- Y₃Mg₂Ni₂ intermetallic (space group #65): r2SCAN hull distance 1 meV/atom, cohesive energy Ec 3.85 eV atom⁻¹, total density of states (TDOS) at EF 0.61 per eV per atom, Sommerfeld constant without mass enhancement 10.01 mJ/(mol K²), theoretical density 4.49 g/cc
- Y₅AuZn₄ intermetallic (space group #123): r2SCAN hull distance 6 meV/atom, cohesive energy Ec 3.49 eV atom⁻¹, total density of states (TDOS) at EF 0.83 per eV per atom, Sommerfeld constant without mass enhancement 19.6 mJ/(mol K²), theoretical density 6.60 g/cc, energy of formation including the spin-orbit interaction -0.503 eV atom⁻¹
- La₃Mg₂Rh₃ intermetallic (space group #193): r2SCAN hull distance 69 meV/atom, cohesive energy Ec 4.54 eV atom⁻¹, total density of states (TDOS) at EF 0.58 per eV per atom, Sommerfeld constant without mass enhancement 10.88 mJ/(mol K²), theoretical density 7.08 g/cc
- Ti₂Nb₃Ru intermetallic (space group #194): r2SCAN hull distance 224 meV/atom, cohesive energy Ec 5.89 eV atom⁻¹, total density of states (TDOS) at EF 0.55 per eV per atom, Sommerfeld constant without mass enhancement 7.86 mJ/(mol K²), theoretical density 7.41 g/cc